Computed values

Fr2CrAs2 in Ibam, no. 72; r2SCAN+rVV10; sizes of spin moments (with spin-orbit coupling, Cr) 2.66 μB; sizes of spin moments (with spin-orbit coupling, As) 0.23 μB; net spin moment (with spin-orbit coupling) 2.01 μB per formula unit
Ba2CuHgO4 in P4/mmm; r2SCAN+U; sizes of spin moments (with spin-orbit coupling, Cu) 0.56 μB
CsZnNpSe3 in Cmcm, no. 63; r2SCAN+rVV10; sizes of spin moments (with spin-orbit coupling, Np) 3.60 μB; net spin moment (with spin-orbit coupling) 3.88 μB per formula unit
Pb2VOF6 in C2/c; r2SCAN+U; sizes of spin moments (with spin-orbit coupling, V) 0.73 μB; net spin moment (with spin-orbit coupling) 1.00 μB per formula unit